Calculated properties

Crystal  Space group  Theory  Computed energy gap for one spin direction [eV]
Na4Pd3PaO8  C2/m  HSE  3.09